Calculated properties

- Ca2Sb2O7 [Imma]: HSE06 theoretical bandgap energy 3.79 eV [experimental value: band gap = 4.02 eV]
- Ga2Ru3Mn [Cmmm]: r²SCAN E_f -0.32 eV per atom